Simulation summary

RaBaI₂F₂ (space group P4mm); r²SCAN; total magnetic moment per formula unit 0.00 μ_B
Sr₂GaGeSe₅ (space group Cmc2₁); r²SCAN+rVV10; total spin moment 0.28 μB per formula unit
Rb3AlO3 (space group C2/m); GGA-PBE; total magnetic moment per formula unit 0.00 μ_B
CdCu2O3 (space group I-4m2); LAK (remark: another spin order may be lower); total moment μ_tot 2.00 μB per formula unit
Te₂₄O₄₉ (space group P1); r²SCAN+rVV10; magnetic moment 0.00 μB/formula unit
Li₃PO₂S₂ (space group P2₁); r²SCAN+rVV10; net magnetic moment 0.00 μB/formula unit
Co-Pt compound CoPt₃ (space group I4/mmm); LDA; magnetic moment per formula unit 2.67 μB
L12 VIr₃; GGA-PBE; magnetic moment 0.00 μB/formula unit
calcium magnesium rhodium boride CaMgRh₂B₂ (space group P-3m1); r²SCAN; magnetic moment 0.00 μB/formula unit
neodymium cobalt ruthenium boride NdCo₂Ru₂B₄ (space group P-4); r²SCAN+rVV10 (remark: 4f moments left out); net magnetic moment 0.00 μB per formula unit
strontium titanium vanadium oxide Sr₂TiVO₆ (space group P4/mmm); LDA (remark: other calculations of this phase find no net moment); total spin moment 0.55 μB/formula unit
chalcopyrite ZnGeSb₂; r²SCAN+rVV10; total moment μ_tot 0.00 μB per formula unit
cesium strontium iodide Cs₂SrI₄ (space group Pbca); r²SCAN; magnetic moment 0.00 μB/formula unit
Ho-Ir compound HoIr (space group Pm-3m); BLYP (remark: 4f moments left out); total magnetic moment per formula unit 0.00 μB
FeCoPt (space group I4mm); LDA; total magnetic moment 4.43 μB per formula unit
Mn-Rh-Pt-Ni compound MnRhPtNi (space group Pmmm); r²SCAN; net moment per formula unit 5.04 μB
BaMnTaN3 (space group C2/c); r²SCAN; magnetic moment 0.00 μB/formula unit
Heusler DyPd₂Pb; GGA-PBEsol (remark: other calculations of this phase find no net moment); magnetic moment 4.78 μB/formula unit
Sr2Mn2OF6 (space group Fd-3m); r²SCAN+rVV10; magnetic moment per formula unit 0.00 μB
vanadium rhenium oxide VReO₆ (space group P1); r²SCANh; net moment per formula unit 0.00 μB
Cu2C6N5H4Br (space group Cc); r²SCAN+rVV10; magnetic moment per formula unit 0.00 μB
chromium titanium selenide CrTiSe₂ (space group P-3m1); r²SCAN; net magnetic moment 0.00 μB/formula unit
neptunium zirconium silicide Np₃Zr₂Si₄ (space group P2₁/c); r²SCAN; magnetic moment 14.42 μB per formula unit
Zr₆Pb₂C₃H₄ (space group R-3m); r²SCAN; net moment per formula unit 0.00 μB
zinc beryllium selenide ZnBeSe₂ (space group C222); r²SCANh; total magnetic moment per formula unit 0.00 μB
SeS₂ (space group C2); HSE06+D3; net moment 0.00 μB/formula unit
GeSbSe (space group C2/m); rev-vdW-DF2; total magnetic moment 0.00 μB per formula unit
strontium calcium manganese germanide SrCaMn₄Ge₄ (space group Cmmm); HSE (remark: another spin order may be lower); magnetic moment per formula unit 16.85 μB
yttrium bismuth aluminum oxide YBiAl₂O₆ (space group Pmc2₁); r²SCAN; magnetic moment 0.00 μB per formula unit
FeCo4Ge3 (space group P4/mmm); rev-vdW-DF2 (remark: another spin order may be lower); total spin moment per formula unit 6.44 μB
actinium manganese oxide AcMnO₃ (space group Pm-3m); r²SCAN+rVV10; total magnetic moment 4.0 μB per formula unit
CdSiP₂ (space group I-42d); r²SCAN+rVV10; magnetic moment per formula unit 0.00 μB